First-principles data

At the DFT-r2SCAN level, MgCd4S2Se3 [Imm2] (+3% biaxial strain in the (001) plane) shows a d_max from Cd to its first coordination shell of 2.660 Å and a lattice strain Δd/d0 of the (001) planes of -4.680 %.